DFT (PBEsol) predicts that Zr6FeBi2 in P-62m has a G of 59 GPa and a modulus of elasticity of 151 GPa. DFT (r2SCAN) predicts that Sc₄Co₃Pd intermetallic in P4/mmm, #123 has a G of 61.5 GPa, a modulus of elasticity of 154 GPa, a Poisson's ratio (μ) of 0.25, a ρ of 5.92 g cm⁻³, a K of 104 GPa and a universal anisotropy index A^U of 0.01.